First-principles data

crystal & space group & theory & result \\
\hline
K2CoPt2S4 & C2/m & HSE06 with independent particles & HSE06 high-frequency dielectric constant in the independent-particle approximation 5.75; α at 248 nm based on the HSE06 electronic structure 56.54 per μm \\
tantalum niobium nitride TaNbN$_2$ & Cmc2$_1$ & DFT (LDA) & mean atomic volume 10.5 Å³/atom \\